the Bethe-Salpeter equation (on r²SCAN's bands) run on Cs2NaScH6 (Fm-3m) finished: binding energy of the lowest singlet exciton by the Bethe-Salpeter equation = 1.529 eV, height of the first bright exciton above the lowest singlet = 127 meV, total oscillator strength of the first bright exciton = 3.24 per nm³, best-polarised oscillator strength of the first bright exciton = 3.2 per nm³, height of the lowest singlet exciton above the lowest triplet = 261.4 meV
r2SCAN run on Ag2EuF6 (P321) finished: mass that the first step gives off as F2 = 1.8 %